Within r²SCAN, Be2HfF8 (I41/acd) is found to have a shear modulus G of 39 GPa and an elastic modulus (E) of 96 GPa. Al$_{4}$Ni$_{2}$Co$_{3}$Si$_{2}$ (Immm) was studied in r²SCAN, where its shear modulus G equals 103 GPa and its elastic modulus (E) equals 259 GPa. CrAg$_{2}$F$_{7}$ (C2/c) was studied in r2SCAN+U, where its shear modulus G equals 25.3 GPa, its elastic modulus (E) equals 66.9 GPa, its ν equals 0.32, its mass density equals 5.39 g/cc, its bulk modulus equals 54.4 GPa and its universal anisotropy index A^U equals 1.6. Within r²SCAN, BaZn(SeO3)2 (P21/c) is found to have a shear modulus G of 17.7 GPa, an elastic modulus (E) of 44.7 GPa, a ν of 0.26, a mass density of 4.61 g/cc, a bulk modulus of 30.0 GPa and a universal anisotropy index A^U of 0.67. Within r²SCAN, Mo$_{4}$GaO$_{6}$ (P4/mbm) is found to have a shear modulus G of 77 GPa and an elastic modulus (E) of 199 GPa. BaCu2F8 (I-4) was studied in r²SCAN, where its shear modulus G equals 9.2 GPa, its elastic modulus (E) equals 25.0 GPa, its ν equals 0.36, its mass density equals 4.36 g/cc, its bulk modulus equals 28.5 GPa and its universal anisotropy index A^U equals 0.38. Within r²SCAN, La2CuAu2 (C2/m) is found to have a shear modulus G of 13.3 GPa, an elastic modulus (E) of 37.4 GPa, a ν of 0.40, a mass density of 9.88 g/cc, a bulk modulus of 60.6 GPa and a universal anisotropy index A^U of 1.1. C6H2O2N2Cl2 (P-1) was studied in r2SCAN+rVV10, where its shear modulus G equals 6.9 GPa, its elastic modulus (E) equals 17.7 GPa, its ν equals 0.28, its mass density equals 1.89 g/cc, its bulk modulus equals 12.6 GPa and its universal anisotropy index A^U equals 3.9. Within r²SCAN, Sn$_{2}$Pd$_{2}$Mg (P$\bar{3}$m1) is found to have a shear modulus G of 44 GPa and an elastic modulus (E) of 114 GPa. ZnSi$_{23}$ (Pm$\bar{3}$n) was studied in r²SCAN, where its shear modulus G equals 50.9 GPa, its elastic modulus (E) equals 127 GPa, its ν equals 0.24, its mass density equals 2.23 g/cc, its bulk modulus equals 82.2 GPa and its universal anisotropy index A^U equals 0.01. Al$_{2}$Pt$_{7}$CaBa$_{2}$ (R$\bar{3}$m) was studied in r²SCAN, where its shear modulus G equals 45.6 GPa, its elastic modulus (E) equals 121 GPa, its ν equals 0.33, its mass density equals 12.2 g/cc, its bulk modulus equals 116 GPa and its universal anisotropy index A^U equals 0.27. Within r²SCAN, NaYSe$_{2}$O$_{6}$ (Pna2$_{1}$) is found to have a shear modulus G of 23.4 GPa, an elastic modulus (E) of 58.6 GPa, a ν of 0.25, a mass density of 4.13 g/cc, a bulk modulus of 38.1 GPa and a universal anisotropy index A^U of 1.1. When it is measured, the density is 4.132 g/cm³ (single crystal, calculated from X-ray cell, X-ray diffraction). GaSc$_{8}$Cu$_{16}$Y$_{7}$Te$_{32}$ (Cm) was studied in r²SCAN, where its shear modulus G equals 23 GPa and its elastic modulus (E) equals 60 GPa. Ba3Ru2O7 (I4/mmm) was studied in r²SCAN, where its shear modulus G equals 68.3 GPa, its elastic modulus (E) equals 175 GPa, its ν equals 0.28, its mass density equals 6.99 g/cc, its bulk modulus equals 134 GPa and its universal anisotropy index A^U equals 0.34. GaRhNi$_{2}$Sc$_{4}$ (R$\bar{3}$m) was studied in r²SCAN, where its shear modulus G equals 51.3 GPa, its elastic modulus (E) equals 134 GPa, its ν equals 0.30, its mass density equals 5.84 g/cc, its bulk modulus equals 113 GPa and its universal anisotropy index A^U equals 0.15. Within r²SCAN, Ga$_{2}$MgO$_{4}$ (R3m) is found to have a shear modulus G of 89.4 GPa, an elastic modulus (E) of 231 GPa, a ν of 0.29, a mass density of 5.28 g/cc, a bulk modulus of 187 GPa and a universal anisotropy index A^U of 0.76. Measurements on Ga2MgO4 (inverse spinel, Fd-3m) find a density of 5.33 g/cm³. Measurements on Ga2MgO4 (spinel, Fd-3m) find a bulk modulus of 192 GPa (single crystal, 298 K, derived from measured elastic stiffnesses). Within r²SCAN, Ir$_{2}$Y$_{2}$Sr (I4/mmm) is found to have a shear modulus G of 27.3 GPa, an elastic modulus (E) of 73.8 GPa, a ν of 0.35, a mass density of 8.39 g/cc, a bulk modulus of 80.8 GPa and a universal anisotropy index A^U of 0.63. Within r²SCAN, Sn$_{6}$Ru$_{4}$Sm (I$\bar{4}$2m) is found to have a shear modulus G of 63.7 GPa, an elastic modulus (E) of 164 GPa, a ν of 0.29, a mass density of 9.06 g/cc, a bulk modulus of 130 GPa and a universal anisotropy index A^U of 0.05. CuCdOHCl$_{2}$ (P$\bar{3}$m1) was studied in r2SCAN+rVV10, where its shear modulus G equals 13 GPa and its elastic modulus (E) equals 34 GPa. Within r²SCAN, RuBiTe (P2$_{1}$/c) is found to have a shear modulus G of 69.1 GPa, an elastic modulus (E) of 171 GPa, a ν of 0.23, a mass density of 10.3 g/cc, a bulk modulus of 106 GPa and a universal anisotropy index A^U of 0.38. Within r²SCAN, L12 Cu3Al (Pm-3m) is found to have a shear modulus G of 45 GPa. Within r²SCAN, PtZnCuO$_{4}$ (Imma) is found to have a shear modulus G of 52.1 GPa, an elastic modulus (E) of 142 GPa, a ν of 0.36, a mass density of 8.29 g/cc, a bulk modulus of 168 GPa and a universal anisotropy index A^U of 0.55. HfAgNaCl$_{6}$ (P$\bar{3}$1c) was studied in r2SCAN+rVV10, where its shear modulus G equals 9.5 GPa, its elastic modulus (E) equals 25.2 GPa, its ν equals 0.33, its mass density equals 3.85 g/cc, its bulk modulus equals 24.3 GPa and its universal anisotropy index A^U equals 0.58. Zn$_{2}$Rh$_{5}$Nb (I4/mmm) was studied in r²SCAN, where its shear modulus G equals 111 GPa, its elastic modulus (E) equals 285 GPa, its ν equals 0.29, its mass density equals 11 g/cc, its bulk modulus equals 227 GPa and its universal anisotropy index A^U equals 0.80.